Simulation summary

| Compound | Space group | Method | Remark | Result |
|---|---|---|---|---|
| ScGa2AlO6 | R3 | MACE-MPA-0 (machine-learned potential) | - | volume of the unit cell (hexagonal axes, 30 atoms) 302.7 Å³ |
| HfV$_2$Te$_4$ | Cm | r2SCAN | - | cell volume (Z = 2) 365.2 Å³ |
| CsKAl$_2$O$_4$ | Pca2$_1$ | r2SCAN | - | cell volume V 1010 Å³; number of formula units Z 8 |
| MgTaRuPt | F$\bar{4}$3m | vdW-DF3-opt2 | - | unit cell volume (16 atoms) 249.6 Å³ |
| CaIrGa$_4$ | Pmma | PBEsol | - | unit cell volume (12 atoms) 215.6 Å³; volume per atom 17.97 Å³ |
| CoNiSi$_4$ | Pmmn | GFN1-xTB (tight binding) | doubtful: it relaxed to a cell whose proportions differ from the given one's by over 8% | volume of the conventional unit cell (Z = 2) 173.7 Å³ |
| Eu$_2$AlTaO$_6$ | Fm$\bar{3}$m | PBE+U | - | cell volume 485.6 Å³; number of formula units Z 4 |
| CdO | P63/m | r2SCAN | - | unit cell volume (12 atoms) 239.1 Å³; volume per atom 19.93 Å³ |
| PbSi$_2$CGe$_2$ | P3m1 | revPBE | - | unit cell volume 128.7 Å³; number of formula units Z 1; volume per atom 21.45 Å³ |
| Hf$_5$CrN$_6$ | C2/m | PBEsol | not the ground state | cell volume V (24 atoms) 264.0 Å³; volume per atom 11.00 Å³ |
| Ti$_3$Al$_5$ | Pmmm | EAM (force field) | - | volume of the conventional unit cell (Z = 1) 137.9 Å³; volume per atom 17.23 Å³ |
| WMoPd$_4$ | P4/mmm | LDA | - | conventional cell volume 86.33 Å³; number of formula units Z 1 |
| Cu3P | P63/mmc | r2SCAN+rVV10 | - | volume of the unit cell (8 atoms) 98.88 Å³ |
| LiCuAg$_3$Zn$_4$ | Imm2 | r2SCAN+SOC | - | conventional cell volume 264.0 Å³; number of formula units Z 2 |
| ThOTe | P4/nmm | r2SCAN | it relaxed far from the starting structure | unit-cell volume 146.4 Å³; number of atoms in the cell 6 |
| MgZn3O4 | Pmn21 | r2SCAN | - | cell volume V 189.0 Å³; number of formula units Z 2 |
| Ta2O3Cl3 | Ibam | HSEsol | - | unit cell volume 3113 Å³; number of atoms in the cell 128 |
| SrPdIn$_2$Ga$_2$ | Cmc2$_1$ | r2SCAN+SOC | - | cell volume V 536.9 Å³; number of atoms in the cell 24 |
| TiNbCo5Ni | Pmm2 | LDA | doubtful | unit-cell volume (8 atoms) 87.83 Å³ |
| Ti5AlSb2 | I4/mcm | r2SCAN | - | unit-cell volume 569.6 Å³; number of formula units Z 4 |
| BiAlO$_3$ | R$\bar{3}$c | PW91 | - | conventional cell volume (hexagonal axes) 334.5 Å³; number of formula units Z 6; volume per atom 11.15 Å³ |
| BiGaO3 | Pcca | PBE | - | unit cell volume 290.6 Å³; number of formula units Z 4 |
| Au$_2$SiO$_3$ | Cmcm | r2SCAN | - | unit-cell volume 362.6 Å³; number of formula units Z 4 |
| Ti7P3 | P63mc | r2SCAN | - | volume of the unit cell 304.5 Å³; number of atoms in the cell 20 |